Within band alignment in G0W0 (on r2SCAN's bands), YInP2O8(1 0 0) (space group I-4m2, No. 119) is found to have a G0W0 ionization potential of the most stable surface of 9.86 eV and a depth of the G0W0 conduction band minimum below the vacuum level at the most stable surface of 3.35 eV.